Computed values

TlCdCo2Cl8 (No. 2) by r²SCAN+U+rVV10 → volume of the unit cell (Z = 1) 298.2 Å³
Ti2Mn2Co2SnGe (No. 115) by r²SCAN+rVV10 → volume of the unit cell (8 atoms) 101.9 Å³, volume per atom 12.73 Å³
La3Zn2Sn (No. 123) by SG4 → volume of the unit cell (6 atoms) 159.0 Å³
ScCl3 (scandium trichloride) (No. 148) by HSE06+D3 → volume of the unit cell (hexagonal axes) 647.2 Å³, number of atoms in the cell 24